According to r2SCAN+rVV10, PaSeSBr in P3m1 has a modulus of the sulfur nuclear quadrupole coupling e²Qq/h of 1.53 MHz, a max. NQR freq. (S) of 0.765 MHz, a V$_{zz}$ at the Br nucleus of 14.2 ×10²¹ V/m², an asymmetry parameter η of the Br EFG tensor of 0.00, a modulus of the bromine nuclear quadrupole coupling e²Qq/h of 106 MHz and a max. NQR freq. (Br) of 52.9 MHz.

According to r2SCAN, HfRhPdGa in I$\bar{4}$m2 has a modulus of the gallium nuclear quadrupole coupling e²Qq/h of 5.25 MHz and a max. NQR freq. (Ga) of 2.62 MHz.

According to r2SCAN, Na$_2$Zr$_4$(AsO$_4$)$_3$(PO$_4$)$_3$ in R32 has a modulus of the arsenic nuclear quadrupole coupling e²Qq/h of 9.33 MHz, a max. NQR freq. (As) of 4.87 MHz, a V$_{zz}$ at the P nucleus of 0.67 ×10²¹ V/m² and an asymmetry parameter η of the P EFG tensor of 0.19.

According to r2SCAN, Ca$_2$Pd$_6$Ge in C2/m has a modulus of the germanium nuclear quadrupole coupling e²Qq/h of 44.7 MHz and a max. NQR freq. (Ge) of 7.43 MHz.

At the r2SCAN level, La2O2(SO4) in I-42m shows a modulus of the sulfur nuclear quadrupole coupling e²Qq/h of 0.467 MHz and a max. NQR freq. (S) of 0.233 MHz.

According to r2SCAN+U, Mn$_6$VO$_{12}$ in R$\bar{3}$ has a modulus of the vanadium nuclear quadrupole coupling e²Qq/h of 0.783 MHz and a max. NQR freq. (V) of 0.168 MHz.

According to r2SCAN, Cu$_3$CoS$_4$ in I$\bar{4}$2m has a modulus of the sulfur nuclear quadrupole coupling e²Qq/h of 0.958 MHz and a max. NQR freq. (S) of 0.524 MHz.

According to r2SCAN, Ca$_5$GaGe$_2$ in I4/mcm has a modulus of the germanium nuclear quadrupole coupling e²Qq/h of 44.7 MHz and a max. NQR freq. (Ge) of 7.01 MHz.

At the r2SCAN level, lead hydroxide bromide in Pnma shows a modulus of the bromine nuclear quadrupole coupling e²Qq/h of 35.4 MHz and a max. NQR freq. (Br) of 18.0 MHz.

At the r2SCAN+rVV10 level, CsKAl$_2$Cl$_8$ in R$\bar{3}$ shows a modulus of the potassium nuclear quadrupole coupling e²Qq/h of 0.012 MHz, a max. NQR freq. (K) of 0.006 MHz, a V$_{zz}$ at the Al nucleus of -0.117 ×10²¹ V/m², an asymmetry parameter η of the Al EFG tensor of 0.00, a modulus of the aluminum nuclear quadrupole coupling e²Qq/h of 0.416 MHz and a max. NQR freq. (Al) of 0.125 MHz.

According to r2SCAN, La$_6$CoIn$_2$ in C2/m has a modulus of the indium nuclear quadrupole coupling e²Qq/h of 7.15 MHz and a max. NQR freq. (In) of 1.19 MHz.

According to r2SCAN, BaVO$_2$(AsO$_4$) in P2$_1$/c has a modulus of the vanadium nuclear quadrupole coupling e²Qq/h of 8.29 MHz, a max. NQR freq. (V) of 1.76 MHz, a V$_{zz}$ at the As nucleus of -7.40 ×10²¹ V/m², an asymmetry parameter η of the As EFG tensor of 0.76, a modulus of the arsenic nuclear quadrupole coupling e²Qq/h of 55.6 MHz and a max. NQR freq. (As) of 30.4 MHz.

According to r2SCAN+rVV10, La$_2$MgNiBi in P4/mmm has a modulus of the magnesium nuclear quadrupole coupling e²Qq/h of 26.1 MHz, a max. NQR freq. (Mg) of 7.82 MHz, a V$_{zz}$ at the Ni nucleus of -16.4 ×10²¹ V/m², an asymmetry parameter η of the Ni EFG tensor of 0.00, a modulus of the nickel nuclear quadrupole coupling e²Qq/h of 64.4 MHz and a max. NQR freq. (Ni) of 32.2 MHz.

According to r2SCAN+rVV10, SrGeSe$_2$ in C2/c has a modulus of the germanium nuclear quadrupole coupling e²Qq/h of 50.6 MHz, a max. NQR freq. (Ge) of 8.31 MHz, a V$_{zz}$ at the Se nucleus of 16.6 ×10²¹ V/m² and an asymmetry parameter η of the Se EFG tensor of 0.80.

At the r2SCAN level, Mg$_8$Pd$_2$In in C2/m shows a modulus of the indium nuclear quadrupole coupling e²Qq/h of 61.7 MHz and a max. NQR freq. (In) of 10.2 MHz.

According to r2SCAN, KNO3 phase IV in Pnma has a modulus of the nitrogen nuclear quadrupole coupling e²Qq/h of 0.114 MHz and a max. NQR freq. (N) of 0.103 MHz.